Calculated properties

1. La2Sb2TeS (space group P4mm): r2SCAN+rVV10 cohesive energy per atom 4.89 eV per atom, N(E_F) 0.09 per eV per atom, bare electronic specific heat coefficient γ 1.26 mJ/(mol K²), volumetric mass density 6.53 g cm⁻³
2. CuIn4 (space group I4/mmm): r²SCAN cohesive energy per atom 2.72 eV per atom, N(E_F) 0.34 per eV per atom, bare electronic specific heat coefficient γ 3.95 mJ/(mol K²), volumetric mass density 7.31 g cm⁻³
3. Am2Ti2O5S2 (space group I4/mmm): r²SCAN cohesive energy per atom 6.05 eV per atom, N(E_F) 0.06 per eV per atom, bare electronic specific heat coefficient γ 1.5 mJ/(mol K²), volumetric mass density 7.14 g cm⁻³, E_form (SOC) -2.985 eV per atom
4. SrIn4Ga3 (space group P4/mmm): r²SCAN cohesive energy per atom 2.74 eV per atom, N(E_F) 0.29 per eV per atom, bare electronic specific heat coefficient γ 5.44 mJ/(mol K²), volumetric mass density 6.28 g cm⁻³
5. TiWMn2 (space group Fm-3m): r²SCAN cohesive energy per atom 4.86 eV per atom, N(E_F) 0.25 per eV per atom, bare electronic specific heat coefficient γ 2.32 mJ/(mol K²), volumetric mass density 10.89 g cm⁻³, E_form (SOC) -0.075 eV per atom
6. Na3Pb2NpSe6 (space group C2/m): r2SCAN+rVV10 cohesive energy per atom 3.72 eV per atom, N(E_F) 0.32 per eV per atom, bare electronic specific heat coefficient γ 9.1 mJ/(mol K²), volumetric mass density 6.24 g cm⁻³, E_form (SOC) -1.117 eV per atom
7. CaIn8 (space group I4/mmm): r²SCAN cohesive energy per atom 2.52 eV per atom, N(E_F) 0.42 per eV per atom, bare electronic specific heat coefficient γ 9.00 mJ/(mol K²), volumetric mass density 6.71 g cm⁻³
8. La3Zn2Si2 (space group C2/m): r²SCAN cohesive energy per atom 4.06 eV per atom, N(E_F) 0.65 per eV per atom, bare electronic specific heat coefficient γ 10.64 mJ/(mol K²), volumetric mass density 5.90 g cm⁻³
9. In14SnBi (space group P4/mmm): r²SCAN cohesive energy per atom 2.42 eV per atom, N(E_F) 0.44 per eV per atom, bare electronic specific heat coefficient γ 16.5 mJ/(mol K²), volumetric mass density 7.47 g cm⁻³, E_form (SOC) 0.029 eV per atom
10. In5Al (space group P4/mmm): r²SCAN cohesive energy per atom 2.52 eV per atom, N(E_F) 0.42 per eV per atom, bare electronic specific heat coefficient γ 5.88 mJ/(mol K²), volumetric mass density 6.75 g cm⁻³
11. CsPdNpTe3 (space group P21/m): r2SCAN+rVV10 cohesive energy per atom 3.95 eV per atom, N(E_F) 0.29 per eV per atom, bare electronic specific heat coefficient γ 4.08 mJ/(mol K²), volumetric mass density 6.55 g cm⁻³, E_form (SOC) -0.992 eV per atom
12. ZrZnIn (space group Cmmm): r²SCAN cohesive energy per atom 3.55 eV per atom, N(E_F) 0.41 per eV per atom, bare electronic specific heat coefficient γ 2.88 mJ/(mol K²), volumetric mass density 7.67 g cm⁻³
13. Nb2Cr3Si3 (space group Amm2): r²SCAN cohesive energy per atom 5.05 eV per atom, N(E_F) 0.68 per eV per atom, bare electronic specific heat coefficient γ 12.72 mJ/(mol K²), volumetric mass density 6.36 g cm⁻³
14. CeAmSe3 (space group Cmcm): r2SCAN+rVV10 cohesive energy per atom 4.98 eV per atom, N(E_F) 1.04 per eV per atom, bare electronic specific heat coefficient γ 12.25 mJ/(mol K²), volumetric mass density 7.41 g cm⁻³, E_form (SOC) -1.970 eV per atom
15. La3Si (space group Cmcm): r²SCAN cohesive energy per atom 4.57 eV per atom, N(E_F) 0.65 per eV per atom, bare electronic specific heat coefficient γ 6.16 mJ/(mol K²), volumetric mass density 5.63 g cm⁻³
16. CeAm2Po3 (space group Immm): r2SCAN+rVV10 cohesive energy per atom 4.20 eV per atom, N(E_F) 0.62 per eV per atom, bare electronic specific heat coefficient γ 8.76 mJ/(mol K²), volumetric mass density 9.74 g cm⁻³, E_form (SOC) -1.213 eV per atom
17. In5Ge (space group Cmmm): r²SCAN cohesive energy per atom 2.54 eV per atom, N(E_F) 0.44 per eV per atom, bare electronic specific heat coefficient γ 6.24 mJ/(mol K²), volumetric mass density 7.03 g cm⁻³
18. indium (In) (space group Cmcm): r²SCAN cohesive energy per atom 2.39 eV per atom, N(E_F) 0.44 per eV per atom, bare electronic specific heat coefficient γ 1.04 mJ/(mol K²), volumetric mass density 7.15 g cm⁻³; vs expt.: In (I4/mmm): cohesive energy = 243.3 kJ/mol (sublimation enthalpy at 298 K), Sommerfeld coefficient = 1.672 mJ/(mol K²); In (phase not stated): density = 7.28 g/cm³ (4.2 K)
19. PuAm2O6 (space group P-3m1): r²SCAN cohesive energy per atom 6.02 eV per atom, N(E_F) 0.66 per eV per atom, bare electronic specific heat coefficient γ 13.95 mJ/(mol K²), volumetric mass density 11.71 g cm⁻³, E_form (SOC) -3.345 eV per atom
20. CeFe2P2 (space group I4/mmm): r²SCAN cohesive energy per atom 4.89 eV per atom, N(E_F) 0.53 per eV per atom, bare electronic specific heat coefficient γ 6.30 mJ/(mol K²)
21. Mg2In8Sn (space group P4/mmm): r²SCAN cohesive energy per atom 2.38 eV per atom, N(E_F) 0.42 per eV per atom, bare electronic specific heat coefficient γ 10.9 mJ/(mol K²), volumetric mass density 6.36 g cm⁻³, E_form (SOC) -0.027 eV per atom
22. Sr5Ag2 (space group C2/c): r²SCAN cohesive energy per atom 2.27 eV per atom, N(E_F) 0.85 per eV per atom, bare electronic specific heat coefficient γ 14.07 mJ/(mol K²), volumetric mass density 3.74 g cm⁻³
23. AgIn5Ga (space group C2/c): r²SCAN cohesive energy per atom 2.50 eV per atom, N(E_F) 0.41 per eV per atom, bare electronic specific heat coefficient γ 6.86 mJ/(mol K²), volumetric mass density 7.43 g cm⁻³
24. V2Pd3Au2 (space group P-1): r²SCAN cohesive energy per atom 4.23 eV per atom, N(E_F) 0.71 per eV per atom, bare electronic specific heat coefficient γ 11.62 mJ/(mol K²), volumetric mass density 12.56 g cm⁻³, E_form (SOC) -0.167 eV per atom
25. SbP5 (space group P21/m): r²SCAN cohesive energy per atom 3.15 eV per atom, N(E_F) 0.10 per eV per atom, bare electronic specific heat coefficient γ 1.44 mJ/(mol K²), volumetric mass density 3.55 g cm⁻³, E_form (SOC) 0.096 eV per atom
26. KFeUSe3 (space group Cmcm): r2SCAN+rVV10 cohesive energy per atom 4.57 eV per atom, N(E_F) 0.33 per eV per atom, bare electronic specific heat coefficient γ 4.62 mJ/(mol K²), volumetric mass density 5.99 g cm⁻³, E_form (SOC) -1.233 eV per atom
27. Sc2Mn3Ru (space group C2/m): r²SCAN cohesive energy per atom 4.28 eV per atom, N(E_F) 0.65 per eV per atom, bare electronic specific heat coefficient γ 9.24 mJ/(mol K²), volumetric mass density 6.03 g cm⁻³
28. Sc5Sb3S (space group P63/mcm): r²SCAN cohesive energy per atom 4.69 eV per atom, N(E_F) 0.62 per eV per atom, bare electronic specific heat coefficient γ 13.14 mJ/(mol K²), volumetric mass density 5.39 g cm⁻³, E_form (SOC) -1.277 eV per atom
29. V6GaAl5 (space group Immm): r²SCAN cohesive energy per atom 4.38 eV per atom, N(E_F) 0.36 per eV per atom, bare electronic specific heat coefficient γ 10.1 mJ/(mol K²), volumetric mass density 4.88 g cm⁻³
30. CePt2Sn2 (space group P4/nmm): r²SCAN cohesive energy per atom 5.28 eV per atom, N(E_F) 0.58 per eV per atom, bare electronic specific heat coefficient γ 6.80 mJ/(mol K²), volumetric mass density 11.33 g cm⁻³, E_form (SOC) -0.886 eV per atom; vs expt.: CePt2Sn2 (phase not stated): Sommerfeld coefficient = 3500 mJ/(mol K²) (above the Neel temperature)
31. Co5Ir (space group Amm2): r²SCAN cohesive energy per atom 5.09 eV per atom, N(E_F) 0.80 per eV per atom, bare electronic specific heat coefficient γ 11.34 mJ/(mol K²), volumetric mass density 11.78 g cm⁻³, E_form (SOC) 0.033 eV per atom
32. V5GaAl2 (space group I4/mmm): r²SCAN cohesive energy per atom 4.40 eV per atom, N(E_F) 0.85 per eV per atom, bare electronic specific heat coefficient γ 15.92 mJ/(mol K²), volumetric mass density 5.62 g cm⁻³